DFT results

Formula & Symmetry & Functional & Energy advantage of parallel spin alignment over the best alternative arrangement [meV per magnetic atom] \\
\hline
Co₂GeO₆ & P4₂/mnm & r2SCAN & 10 \\